Calculated properties

r²SCAN run on MoNi2Pd5 (Pbam) finished: conventional cell volume = 221.8 Å³, number of formula units Z = 2
r²SCAN run on gallium scandium indium nitride Ga2ScIn3N6 (#5) finished: unit cell volume (Z = 2) = 275.0 Å³, volume per atom = 11.46 Å³
PET-OMat-S (machine-learned potential) run on intermetallic Mn7Pb (#225) finished: unit-cell volume (32 atoms) = 426.5 Å³
r2SCAN+rVV10 run on cesium lithium technetium iodide CsLiTcI6 (#149) finished: conventional cell volume (Z = 1) = 394.9 Å³
GGA-PBEsol run on intermetallic Ti8Ru6CuAg (#42) finished: conventional cell volume = 921.7 Å³, number of atoms in the cell = 64
PBEsol+D3(BJ) run on stannite SnCdCu2S4 (#121) finished: unit cell volume = 324.5 Å³, number of formula units Z = 2
Stillinger-Weber (force field) run on Hg3S2Se (R3m) finished: unit cell volume (hexagonal axes) = 469.3 Å³, number of formula units Z = 3, volume per atom = 26.07 Å³
LAK run on copper antimonide CuSb (#225) finished: cell volume = 167.5 Å³, number of atoms in the cell = 8
r²SCAN run on Cu2O5S (#12) finished: conventional cell volume = 380.2 Å³, number of formula units Z = 4
PET-OMAD-S (machine-learned potential) run on intermetallic LaGa3Al (#107) (remark: doubtful: it relaxed to a cell whose proportions differ from the given one's by over 8%) finished: cell volume = 199.8 Å³, number of formula units Z = 2, volume per atom = 19.98 Å³
r²SCAN run on La4SiSbSe2 (#74) finished: unit cell volume = 981.4 Å³, number of atoms in the cell = 32
r²SCAN run on SmCoGa2 (Cmmm) finished: unit cell volume = 296.8 Å³, number of formula units Z = 4